Calculated properties

At the DFT (r2SCAN) level, Ta₃InC (space group Cmcm, orthorhombic) shows a number of electrons in occupied 5d states per Ta atom of 3.9, an occupied Ta 5d band centre relative to E_F of -2.87 eV, a number of electrons in occupied 5s states per In atom of 1.1, an occupied In 5s band centre relative to E_F of -7.01 eV, a number of electrons in occupied 5p states per In atom of 2.4 and an occupied In 5p band centre relative to E_F of -3.49 eV.
At the DFT (r2SCAN) level, HgCo₂S₄ (space group Fd3̄m, cubic) shows a number of electrons in occupied 5d states per Hg atom of 9.9, an occupied Hg 5d band center relative to the valence band maximum of -7.10 eV, a number of electrons in occupied 3d states per Co atom of 7.6, an occupied Co 3d band center relative to the valence band maximum of -1.77 eV, a number of electrons in occupied 3p states per S atom of 4.6 and an occupied S 3p band center relative to the valence band maximum of -3.71 eV.
At the DFT (r2SCAN) level, Ca₃RhIn₃Sn₂ (space group P6̄2m, hexagonal) shows a number of electrons in occupied 5s states per Sn atom of 1.5, an occupied Sn 5s band centre relative to E_F of -7.20 eV, a number of electrons in occupied 5p states per Sn atom of 3.5 and an occupied Sn 5p band centre relative to E_F of -1.90 eV.
At the DFT (r2SCAN) level, CaLaInAl (space group F-43m) shows a number of electrons in occupied 5d states per La atom of 2.4, an occupied La 5d band centre relative to E_F of -2.08 eV, a number of electrons in occupied 4f states per La atom of 0.2, an occupied La 4f band centre relative to E_F of -0.84 eV, a number of electrons in occupied 5s states per In atom of 1.3 and an occupied In 5s band centre relative to E_F of -5.49 eV.
According to r²SCAN+rVV10, Tl5Ag3(P2S6)2 (space group C2/c) has a number of electrons in occupied 3p states per S atom of 4.6 and an occupied S 3p band center relative to the valence band maximum of -2.93 eV.
According to DFT (r2SCAN), Rb₂PbCdF₆ (space group Fm3̄m, cubic) has a number of electrons in occupied 4p states per Rb atom of 6.0, an occupied Rb 4p band center relative to the valence band maximum of -9.81 eV, a number of electrons in occupied 6s states per Pb atom of 1.8, an occupied Pb 6s band center relative to the valence band maximum of -4.87 eV, a number of electrons in occupied 6p states per Pb atom of 0.7 and an occupied Pb 6p band center relative to the valence band maximum of -4.03 eV.
At the DFT (r2SCAN) level, scandium disilicide (space group Cmcm, orthorhombic) shows a number of electrons in occupied 3d states per Sc atom of 2.1, an occupied Sc 3d band centre relative to E_F of -2.03 eV, a number of electrons in occupied 3p states per Si atom of 2.8 and an occupied Si 3p band centre relative to E_F of -3.23 eV.
According to DFT (r2SCAN), AuScO3 (space group Cmmm) has a number of electrons in occupied 5d states per Au atom of 8.8, an occupied Au 5d band center relative to the valence band maximum of -3.90 eV, a number of electrons in occupied 3d states per Sc atom of 1.2, an occupied Sc 3d band center relative to the valence band maximum of -3.05 eV, a number of electrons in occupied 2p states per O atom of 5.0 and an occupied O 2p band center relative to the valence band maximum of -3.00 eV.
At the DFT (r2SCAN) level, SrCa₂WN₄ (space group Pbca, orthorhombic) shows a number of electrons in occupied 5d states per W atom of 3.6, an occupied W 5d band center relative to the valence band maximum of -3.14 eV, a number of electrons in occupied 2p states per N atom of 4.4 and an occupied N 2p band center relative to the valence band maximum of -1.71 eV.
At the r²SCAN+U level, ZnMn₃Nb₂O₉ (space group P3c1, trigonal) shows a number of electrons in occupied 3d states per Zn atom of 9.9, an occupied Zn 3d band center relative to the valence band maximum of -5.42 eV, a number of electrons in occupied 3d states per Mn atom of 5.2, an occupied Mn 3d band center relative to the valence band maximum of -2.51 eV, a number of electrons in occupied 4d states per Nb atom of 2.6 and an occupied Nb 4d band center relative to the valence band maximum of -4.97 eV.
At the DFT (r2SCAN) level, TiMn₂ (space group P6₃/mmc, hexagonal) shows a number of electrons in occupied 3d states per Ti atom of 2.9, an occupied Ti 3d band centre relative to E_F of -1.46 eV, a number of electrons in occupied 3d states per Mn atom of 5.7 and an occupied Mn 3d band centre relative to E_F of -2.71 eV.
According to DFT (r2SCAN), FeRh4In3 (space group P4/mmm) has a number of electrons in occupied 3d states per Fe atom of 6.3, an occupied Fe 3d band centre relative to E_F of -4.09 eV, a number of electrons in occupied 4d states per Rh atom of 8.5, an occupied Rh 4d band centre relative to E_F of -2.62 eV, a number of electrons in occupied 5s states per In atom of 1.0 and an occupied In 5s band centre relative to E_F of -6.98 eV.
According to r²SCAN+rVV10, Cs6MgCl8 (space group Fm-3m) has a number of electrons in occupied 5p states per Cs atom of 6.0, an occupied Cs 5p band center relative to the valence band maximum of -6.14 eV, a number of electrons in occupied 3p states per Cl atom of 5.8 and an occupied Cl 3p band center relative to the valence band maximum of -0.67 eV.
At the DFT (r2SCAN) level, Ba₅Re₃O₁₅F (space group P6₃cm, hexagonal) shows a number of electrons in occupied 2p states per F atom of 5.8 and an occupied F 2p band center relative to the valence band maximum of -1.99 eV.
According to r²SCAN+rVV10, KLi₂AcAs₂ (space group P3̄m1, trigonal) has a number of electrons in occupied 3p states per K atom of 6.0, an occupied K 3p band center relative to the valence band maximum of -14.27 eV, a number of electrons in occupied 6d states per Ac atom of 2.0, a number of electrons in occupied 5f states per Ac atom of 0.4, an occupied Ac 5f band center relative to the valence band maximum of -1.93 eV and a number of electrons in occupied 4s states per As atom of 1.6.
According to r²SCAN+rVV10, CuGa₆Sb₇Te₈Cl₂₄ (space group P1̄, triclinic) has a number of electrons in occupied 3d states per Cu atom of 9.8, an occupied Cu 3d band center relative to the valence band maximum of -0.47 eV, a number of electrons in occupied 4s states per Ga atom of 0.9, an occupied Ga 4s band center relative to the valence band maximum of -9.46 eV, a number of electrons in occupied 4p states per Ga atom of 1.5 and a number of electrons in occupied 5s states per Sb atom of 1.9.